Simulation summary

With WC, we obtain for CuAl3Sb2Te2 in P-4m2 (remark: doubtful: it includes the strain energy of another functional's geometry) an enthalpy of formation of -0.22 eV atom⁻¹.

With PBEsol, we obtain for GaO32Ti15 in P-4m2, no. 115 a total magnetic moment per atom of 0.00 μB/atom.